First-principles data

| formula | symmetry | system | functional | remark | result |
|---|---|---|---|---|---|
| Sn₂TeSe₆ | C2/m | Sb(Sn) center | r²SCAN+rVV10 with HSE06 band edges | - | ε(+1/0) − Ev 0.17 eV; Ec − ε(+1/0) 0.42 eV; ε(0/−1) − Ev 0.30 eV; Ec − ε(0/−1) 0.29 eV |
| a-Te₃₃.₃₃O₆₆.₆₇ | - | N(O) center, arithmetic mean over sites, Fermi level at EV, with respect to molecular N₂ and molecular O₂ | HSE | this method failed its lab check; a learned potential made the glass | defect formation energy E_f in the +1 charge state 2.45 eV; defect formation energy E_f in the 0 charge state 4.52 eV; defect formation energy E_f in the -1 charge state 5.55 eV |
| TiTaNiSi5 | P4/mmm | - | HSE | - | density of electronic states g(E) within roughly 0.2 eV on either side of the Fermi level 0.391 states/eV per atom |
| BiMnS2Br | C2/m | - | r²SCAN shifted to the HSE06 gap | - | n∞ 2.75; electronic dielectric constant 7.58; refractive index at a wavelength of 589 nm 3.01; optical birefringence (λ → ∞) 0.237; birefringence at a wavelength of 589 nm 0.335; absorption threshold for vertical transitions at α = 1 μm⁻¹ 2.82 eV |
| SrO₂ | C2/c | [010]–[001] shear strain: +2.25% | GLLB-SC | doubtful: the differences between the cells may be largely numerical noise or rounding | hole effective mass (harmonic mean over directions) 2.208 m₀ |
| K₅AuAs₂ | R3̄m | - | r²SCAN | - | theoretical direct band gap 1.408 eV |
| EuUTe4 | Imm2 | - | r²SCAN+rVV10 | - | Eu 5d projected DOS at the Fermi level (states/eV per Eu atom) 0.10; Eu 4f projected DOS at the Fermi level (states/eV per Eu atom) 3.43; U 6d projected DOS at the Fermi level (states/eV per U atom) 0.062; U 5f projected DOS at the Fermi level (states/eV per U atom) 0.41; Te 5s projected DOS at the Fermi level (states/eV per Te atom) 0.008; Te 5p projected DOS at the Fermi level (states/eV per Te atom) 0.22 |
| Ba₃Zr₂TiO₉ | P3̄m1 | - | r²SCAN | - | conduction-band density-of-states effective mass 2.5 m₀; Nc at 300 K 9.8e+19 per cm³; energy separation between the two lowest conduction bands 0.00 eV; hole effective mass mh* 2.0 m₀; mh* (DOS) 6.5 m₀; effective density of states in the valence band at 300 K 4.2e+20 per cm³ |
| HfPd₄In₃ | I4/mmm | - | r²SCAN | - | CIE L* 78; a* value -2; yellowness (b*) 8; metric chroma C*ab 8 |
| Ag₂ZnF₈ | P2₁/c | - | r²SCAN | - | E_form -1.57 eV atom⁻¹ |
| Bi₃SeS₃ | P2₁/m | electrons as charge carriers | r²SCAN + spin-orbit coupling | The undoped crystal's own electrons and holes change the coefficient by 10 μV/K or more up to 10²¹ per cm³ at 300 K, up to 10²¹ at 600 K and up to 10²¹ at 900 K, and the second set's often at heavier doping and lower temperature too. Those values, of which some even have their sign reversed, hang on the overlap, and on giving electrons and holes the same relaxation time. r2SCAN can close a real gap. HSE06 gives these bands no gap | (PF/τ)_max (300 K) 0.14 ×10¹⁰ W/(m K² s); (PF/τ)_max (600 K) 0.92 ×10¹⁰ W/(m K² s); (PF/τ)_max (900 K) 3.1 ×10¹⁰ W/(m K² s) |
| Bi₆Ti₃TeO₁₈ | P1 | N(O) center, 1a position with (x, y, z) = (0.39, 0.36, 0.41) | DD-RSH-CAM | - | ε(+1/0) − Ev 1.89 eV; Ec − ε(+1/0) 2.51 eV; ε(0/−1) − Ev 2.15 eV; Ec − ε(0/−1) 2.25 eV |
| ordered MgGe₀.₅Si₀.₅N₂ | Pmn2₁ | Ge(Mg) center | r²SCAN with HSE06 band edges | further charges may be stable | zero-phonon line for hole capture in charge state 0 3.02 eV; lattice relaxation energy for hole capture by the 0 charge state 0.96 eV; average phonon energy ⟨ħω⟩ for hole trapping at a defect of charge 0 62 meV; lower limit of the Huang-Rhys parameter for hole capture at q = 0 15.4; classical NMP hole-capture barrier (initial charge state 0) 1.12 eV; peak photon energy emitted if hole capture by the 0 charge state is radiative 2.07 eV |
| TiCoGe | P-62m | - | r²SCAN | doubtful: it relaxed to a cell whose proportions differ from the given one's by over 8% | magnetization M 0.52 μ_B/atom |
| AgInSe₂(110) (I4̄2d)/InGaAs₂(100) (P4̄m2) [zincblende (110)] heterojunction | - | - | r²SCAN+rVV10 with dielectric-dependent hybrid r²SCAN band edges | not checked against measurements | valence-band edge of AgInSe₂ above that of InGaAs₂ -0.63 eV; conduction-band edge of AgInSe₂ above that of InGaAs₂ -0.18 eV |
| RbLaBe₂F₈ | R3̄ | - | r²SCAN | - | average QTAIM atomic volume of Rb 24.4 Å3; average QTAIM atomic volume of La 19.1 Å3; average QTAIM atomic volume of Be 1.3 Å3; average QTAIM atomic volume of F 15.9 Å3 |